Computed values

In2GaAlSb3As [Cm] by PET-OMAD-S (machine-learned potential) → unit cell volume 480.3 Å³, number of atoms in the cell 16